First-principles data

formula	space group	method	result
TlUGeO5	C2/c, #15	r2SCAN+U	conventional cell volume (Z = 4) 527.4 Å³
Tc3As7	Im-3m, #229	r2SCAN+rVV10	unit cell volume (40 atoms) 667.2 Å³
B2 AlPd	-	PBEsol	unit cell volume (Z = 1) 28.28 Å³
ordered GeS0.25Se0.25Te0.5	P-4m2, #115	LDA	unit cell volume 190.0 Å³; number of atoms in the cell 8
SrBi2ZrO6	R-3, #148	LDA	unit-cell volume (hexagonal axes, Z = 3) 467.8 Å³
Mg2ZnN2	I4/mmm, #139	PBEsol	volume of the conventional unit cell 118.5 Å³; number of formula units Z 2; volume per atom 11.85 Å³
ordered Ba0.5Sr0.5TiO3	I4mm, #107	PBEsol	unit cell volume (20 atoms) 244.9 Å³
Zr6Fe7	R-3m, #166	PET-OMat-S (machine-learned potential)	volume of the unit cell (hexagonal axes, 39 atoms) 617.6 Å³
CaCH2O3Cl	C2/m	r2SCAN	conventional cell volume (32 atoms) 376.0 Å³
LiAg3	Pm-3m, #221	PET-MAD-S 1.6 (machine-learned potential)	volume of the conventional unit cell (Z = 1) 66.44 Å³
Sr3AlO	Pm-3m, #221	PBEsol	unit cell volume (Z = 1) 133.4 Å³
zinc-blende cadmium monosulfide	-	PET-OMat-S+D3(BJ) (machine-learned potential)	unit cell volume 201.5 Å³; number of formula units Z 4